DFT results

Compound	Space group	System	Method	Remark	Result
tetragonal BaPaRbS4	I4mm	-	r2SCAN+rVV10	-	principal EFG component V_zz at the Rb site -1.47 ×10²¹ V/m²; electric field gradient asymmetry η at the rubidium nucleus 0.00; Rb quadrupolar coupling constant C_Q (absolute value) 4.75 MHz; highest-frequency Rb NQR line 2.38 MHz; principal EFG component V_zz at the Ba site -6.10 ×10²¹ V/m²; electric field gradient asymmetry η at the barium nucleus 0.00
hexagonal AlPdTi	P63/mmc	-	DFT (r2SCAN)	-	ρ_calc 6.54 g/cm3
AuCrF6	R-3	at 300 K	r2SCAN+U	-	κ_L,a 7.8 W/mK; κ_L,b 7.8 W/mK; lattice thermal conductivity κ_l in the c direction 10 W/mK
SrNiHf2O6	Pm	-	r2SCAN+U	-	total magnetic moment per atom 0.00 Bohr magnetons per atom
orthorhombic CdK2P2Sr	Pmc21	-	r2SCAN + spin-orbit coupling	-	spin splitting ΔE_VB 5 meV; valence-band linear Rashba/Dresselhaus spin-splitting coefficient 0.17 eV Å; conduction-band spin splitting 0.00 meV
monoclinic La6P2SeTe3	C2/m	-	r2SCAN+rVV10	-	formation energy -1.97 eV atom⁻¹
InSe on PtSSe	-	-	r2SCAN+rVV10 with HSE06 band edges	this method failed a lab check: barrier for holes	valence band discontinuity ΔE_v (positive if higher in PtSSe) 0.447 eV
CaTe3O8	C2/c	Te vacancy, site 8f at 0.22 0.09 0.86	r2SCAN with HSE06 band edges	further charges may be stable	PL FWHM (300 K, electron capture, initial charge -3) 0.58 eV
monoclinic Ag2PuRb2S4	C2/m	-	r2SCAN+rVV10	-	electron mass parallel to the b-axis 2.9 m0; electron effective mass along a 14 m0
rhombohedral Au2CuIn2Sb	R3m	-	hybrid DFT (HSE06)	-	mean atomic volume 22.4 Å3/atom
orthorhombic CaCuS2ScSe	Cmcm	-	hybrid DFT (HSE06)	-	theoretical direct gap E_g^dir 1.78 eV; theoretical electronic band gap E_g with SOC included 1.66 eV
tellurobismuthite (bismuth(III) telluride)	-	Pb dopant on a Bi site	DD-RSH-CAM	-	(0/1−) thermodynamic transition level above the valence band edge 0.00 eV; (0/1−) thermodynamic transition level below the conduction band edge 0.72 eV